r2SCAN with HSE06 band edges gives oxygen at the phosphorus position in tetragonal SnCd$_{2}$SiP$_{4}$ (I$\bar{4}$) (remark: further charges may be stable) a zero phonon line (hole capture at charge 0) of 1.04 eV, a relaxation energy (hole capture at charge 0) of 0.49 eV, a mean phonon energy (hole capture at charge 0) of 23 meV, a classical barrier to nonradiative capture (hole capture at charge 0) of 0.15 eV, an emission peak if radiative (hole capture at charge 0) of 0.54 eV and an emission width at 300 K (hole capture at charge 0) of 0.39 eV.

r2SCAN+rVV10 with HSE06 band edges predicts that an interstitial ruthenium atom in 2H-tungsten disulfide (P6$_{3}$/mmc) has a zero phonon line (hole capture at charge -1) of 0.82 eV, a relaxation energy (hole capture at charge -1) of 0.11 eV, a mean phonon energy (hole capture at charge -1) of 43 meV, a lower bound on the Huang Rhys factor (hole capture at charge -1) of 2.6, a classical barrier to nonradiative capture (hole capture at charge -1) of 1.12 eV and an emission peak if radiative (hole capture at charge -1) of 0.71 eV.

r2SCAN with HSE06 band edges predicts that thulium at the silver position in kesterite-type ZnAg$_{2}$GeSe$_{4}$ (crystallographic site 2c, frac. coords. [0, 0.5, 0.25]) (remark: further charges may be stable) has a zero phonon line (hole capture at charge 0) of 1.02 eV, a relaxation energy (hole capture at charge 0) of 0.38 eV, a mean phonon energy (hole capture at charge 0) of 17 meV, a lower bound on the Huang Rhys factor (hole capture at charge 0) of 22.4, a classical barrier to nonradiative capture (hole capture at charge 0) of 0.27 eV and an emission peak if radiative (hole capture at charge 0) of 0.64 eV.

HSE predicts that fluorine at the selenium position in orthorhombic Ge$_{4}$Se$_{9}$ (Pca2$_{1}$) (site at 0.15 0.34 0.48, multiplicity 4, Wyckoff letter a) has a zero phonon line (hole capture at charge -1) of 1.19 eV, a relaxation energy (hole capture at charge -1) of 0.52 eV, a mean phonon energy (hole capture at charge -1) of 22 meV, a lower bound on the Huang Rhys factor (hole capture at charge -1) of 23.0, a classical barrier to nonradiative capture (hole capture at charge -1) of 0.22 eV and an emission peak if radiative (hole capture at charge -1) of 0.67 eV.

r2SCAN with HSE06 band edges gives Al on Ge's site in Ge(SeO3)2 (Pa-3) a zero phonon line (electron capture at charge 0) of 3.79 eV, a relaxation energy (electron capture at charge 0) of 1.10 eV, a mean phonon energy (electron capture at charge 0) of 65 meV, a lower bound on the Huang Rhys factor (electron capture at charge 0) of 17.0, a classical barrier to nonradiative capture (electron capture at charge 0) of 1.63 eV and an emission peak if radiative (electron capture at charge 0) of 2.68 eV.

r2SCAN with HSE06 band edges predicts that the oxygen self-interstitial in delafossite copper aluminum oxide (R$\bar{3}$m) has a zero phonon line (hole capture at charge -1) of 2.08 eV, a relaxation energy (hole capture at charge -1) of 0.43 eV, a mean phonon energy (hole capture at charge -1) of 45 meV, a lower bound on the Huang Rhys factor (hole capture at charge -1) of 9.6 and an emission peak if radiative (hole capture at charge -1) of 1.65 eV.

r2SCAN with HSE06 band edges gives strontium at the yttrium position in C-type yttrium oxide (site at 0 0 0, multiplicity 8, Wyckoff letter a) (remark: further charges may be stable) a zero phonon line (electron capture at charge 0) of 4.62 eV, a relaxation energy (electron capture at charge 0) of 1.10 eV, a mean phonon energy (electron capture at charge 0) of 49 meV, a lower bound on the Huang Rhys factor (electron capture at charge 0) of 22.5, a classical barrier to nonradiative capture (electron capture at charge 0) of 2.83 eV and an emission peak if radiative (electron capture at charge 0) of 3.53 eV.

r2SCAN+rVV10 with HSE06 band edges gives a sulfur-on-tungsten antisite in hexagonal W$_{3}$Se$_{4}$S$_{2}$ (P$\bar{6}$m2) (Wyckoff site 2h, x = 1/3, y = 2/3, z = 0.32) (remark: further charges may be stable; The perfect crystal gains by a distortion that a defect or a carrier set off in another calculation, so it is probably unstable at 0 K, and these numbers are for the undistorted form) a zero phonon line (electron capture at charge +1) of 0.87 eV, a relaxation energy (electron capture at charge +1) of 0.09 eV, a mean phonon energy (electron capture at charge +1) of 17 meV, a lower bound on the Huang Rhys factor (electron capture at charge +1) of 5.0, a classical barrier to nonradiative capture (electron capture at charge +1) of 1.76 eV and an emission peak if radiative (electron capture at charge +1) of 0.78 eV.

r2SCAN with HSE06 band edges gives a scandium vacancy in monoclinic YScO$_{4}$ (Cm) (remark: further charges may be stable) a zero phonon line (electron capture at charge -2) of 3.24 eV, a relaxation energy (electron capture at charge -2) of 1.20 eV, a mean phonon energy (electron capture at charge -2) of 91 meV, a lower bound on the Huang Rhys factor (electron capture at charge -2) of 13.2, a classical barrier to nonradiative capture (electron capture at charge -2) of 0.86 eV and an emission peak if radiative (electron capture at charge -2) of 2.04 eV.

r2SCAN with HSE06 band edges gives strontium at the hafnium position in monoclinic hafnium oxide (remark: further charges may be stable) a zero phonon line (electron capture at charge -1) of 4.29 eV, a relaxation energy (electron capture at charge -1) of 1.33 eV, a mean phonon energy (electron capture at charge -1) of 64 meV, a lower bound on the Huang Rhys factor (electron capture at charge -1) of 20.7, a classical barrier to nonradiative capture (electron capture at charge -1) of 1.64 eV and an emission peak if radiative (electron capture at charge -1) of 2.96 eV.

r2SCAN with HSE06 band edges predicts that a sulfur vacancy in trigonal zinc sulfide (ZnS) (P3m1) (site at 0 0 0.34, multiplicity 1, Wyckoff letter a) (remark: further charges may be stable) has a zero phonon line (hole capture at charge +1) of 2.06 eV, a relaxation energy (hole capture at charge +1) of 1.11 eV, a mean phonon energy (hole capture at charge +1) of 18 meV, a lower bound on the Huang Rhys factor (hole capture at charge +1) of 60.2, a classical barrier to nonradiative capture (hole capture at charge +1) of 0.20 eV and an emission peak if radiative (hole capture at charge +1) of 0.95 eV.

r2SCAN with HSE06 band edges gives nitrogen at the oxygen position in tetragonal TiHfBa$_{2}$O$_{6}$ (P4mm) (1b position, fractional coordinates 0.5, 0.5, 0.96) (remark: further charges may be stable) a zero phonon line (electron capture at charge 0) of 2.45 eV, a relaxation energy (electron capture at charge 0) of 1.15 eV, a mean phonon energy (electron capture at charge 0) of 62 meV, a lower bound on the Huang Rhys factor (electron capture at charge 0) of 18.6, a classical barrier to nonradiative capture (electron capture at charge 0) of 0.36 eV and an emission peak if radiative (electron capture at charge 0) of 1.30 eV.

r2SCAN with HSE06 band edges predicts that selenium at the oxygen position in anatase titanium dioxide (remark: further charges may be stable) has a zero phonon line (hole capture at charge +2) of 1.90 eV, a relaxation energy (hole capture at charge +2) of 1.10 eV, an emission peak if radiative (hole capture at charge +2) of 0.80 eV and an emission width at 300 K (hole capture at charge +2) of 0.63 eV.

r2SCAN with HSE06 band edges gives nitrogen at the oxygen position in mazorite (barium phosphate) (Wyckoff site 18h, x = 0.15, y = 0.85, z = 0.57) a zero phonon line (electron capture at charge 0) of 4.18 eV, a relaxation energy (electron capture at charge 0) of 1.19 eV, a mean phonon energy (electron capture at charge 0) of 73 meV, a lower bound on the Huang Rhys factor (electron capture at charge 0) of 16.2, a classical barrier to nonradiative capture (electron capture at charge 0) of 1.89 eV and an emission peak if radiative (electron capture at charge 0) of 2.99 eV.

r2SCAN with HSE06 band edges predicts that oxygen at the arsenic position in cubic Al$_{8}$SbAs$_{7}$ (F$\bar{4}$3m) (24g (0.5, 0.25, 0.25)) (remark: further charges may be stable) has a zero phonon line (hole capture at charge -1) of 0.90 eV and a relaxation energy (hole capture at charge -1) of 0.69 eV.

r2SCAN with HSE06 band edges predicts that a selenium vacancy in monoclinic Ca$_{5}$SeS$_{4}$ (C2/m) (remark: further charges may be stable) has a zero phonon line (electron capture at charge +2) of 1.66 eV, a relaxation energy (electron capture at charge +2) of 0.54 eV, a mean phonon energy (electron capture at charge +2) of 28 meV, a lower bound on the Huang Rhys factor (electron capture at charge +2) of 19.6, a classical barrier to nonradiative capture (electron capture at charge +2) of 0.57 eV and an emission peak if radiative (electron capture at charge +2) of 1.11 eV.